Calculations on ordered Hf₀.₅Ti₀.₅NiSi in No. 38 ((001)-plane biaxial strain: +1.5%) with r2SCAN meta-GGA yield a lattice constant a of 3.668 Å, a lattice constant b of 3.564 Å, a c of 13.39 Å, a density of 7.585 g/cm³, a mean nearest-neighbor separation of 2.506 Å and a minimum first-shell distance around Ti of 2.401 Å.

Calculations on Fe₈Zr₃Ge in No. 160 with r2SCAN meta-GGA yield a saturation magnetic polarisation J_s of 1.08 T and a spin polarization of the density of states at the Fermi level of -21 %.

With r2SCAN meta-GGA, we obtain for Sn₃Sr₇O₂ in No. 65 an unscreened Drude plasma energy of 1.53 eV, a minimum unscreened plasma energy over polarizations of 1.29 eV, a lowest plasmon frequency of 8.09 eV, a solar-weighted absorptance of an optically thick sample of 63 %, a luminous transmittance T_lum for a 10 nm thin film of 43 % and a hyperbolic bandwidth of 0.02 eV.

With r2SCAN+rVV10 shifted to the HSE06 gap, we obtain for ErPbCsCl₆ in No. 149 a long-wavelength index of refraction of 1.72, a high-frequency dielectric constant of 2.94, a 589 nm refractive index of 1.75, a long-wavelength birefringence of 0.036, a birefringence at 589 nm of 0.042 and a V-number of 30.